crystal	space group	method	cell volume V (30 atoms) [Å³]
tetragonal MoW2Pt12	I4/m	EAM (force field)	465.5